Si₂Te₃ [C2/c, no. 15], scheme: MBD, parts: chains / the tool for HSE06 with many-body dispersion / interchain binding energy (HSE06, no dispersion correction): -10 meV/Å